Computed values

crystal  symmetry  functional  reflectance at a wavelength of 450 nm [%]  reflectance at a wavelength of 550 nm [%]  reflectance at a wavelength of 633 nm [%]  reflectance at a wavelength of 650 nm [%]
SiTiZn$_2$  P4/mmm  r²SCAN  50  50  49  49
CuGaScTi  F$\bar{4}$3m  r²SCAN  43  39  45  47
AgCaMgPd  F$\bar{4}$3m  r²SCAN  50  85  91  91
CaPt$_4$Sr  F$\bar{4}$3m  r²SCAN  49  61  61  63
Cu$_2$La$_3$Rh$_7$  R$\bar{3}$m  r²SCAN  56  59  63  63
CuSSe$_2$Y$_4$  P2/m  r²SCAN  24  33  41  43
Ni2ZrGa  P63/mmc  r²SCAN  51  46  40  41
Al$_4$Ca$_2$CuGe$_2$  I4/mmm  r²SCAN  57  49  48  47